Ta2FeB2 (P4/mbm) by r2SCAN with spin-orbit coupling, self-consistent → MCA constant K from self-consistent r2SCAN calculations -3.49 MJ/m³, self-consistent r2SCAN magnetic anisotropy energy per magnetic atom -1.227 meV